r²SCAN gives scheelite-type calcium selenate a conventional cell volume of 297.2 Å³ and a number of formula units Z of 4.

MACE-MPA-0 (machine-learned potential) gives monoclinic MoVSe4 in Pc a conventional cell volume of 245.8 Å³ and a number of atoms in the cell of 12.

GGA-PBEsol predicts that hexagonal Sc2Al in P6_3/mmc has a conventional cell volume of 124.2 Å³ and a number of formula units Z of 2.

AM05 predicts that rutile titanium dioxide in P4_2/mnm has a conventional cell volume (Z = 2) of 62.10 Å³.

r²SCAN gives C15 ZrFe2 a conventional cell volume of 357.6 Å³ and a number of atoms in the cell of 24.

HSE06 predicts that trigonal ordered Hf0.5Zr0.5O in P321 has a conventional cell volume of 150.7 Å³ and a number of atoms in the cell of 12.

r²SCAN gives orthorhombic Sr2Au3Ge in Pmm2 a conventional cell volume of 150.2 Å³, a number of atoms in the cell of 6 and a volume per atom of 25.03 Å³.

PET-OMAD-S (machine-learned potential) predicts that L1₁-ordered PtCu has a conventional cell volume (hexagonal axes) of 80.27 Å³, a number of atoms in the cell of 6 and a volume per atom of 13.38 Å³.

AM05 gives trigonal AuPd2CuSn2 in P3m1 a conventional cell volume of 99.57 Å³ and a number of formula units Z of 1.

r²SCAN gives triclinic MgIO4(IO3) in P1 a conventional cell volume of 278.2 Å³ and a number of atoms in the cell of 20.

GGA-PBEsol predicts that orthorhombic NiPtCuAl3 in Pmm2 has a conventional cell volume of 95.06 Å³ and a number of formula units Z of 1.

HSE06 gives hexagonal Nb2N (diniobium nitride) in P6_3/mmc a conventional cell volume of 80.21 Å³ and a number of formula units Z of 2.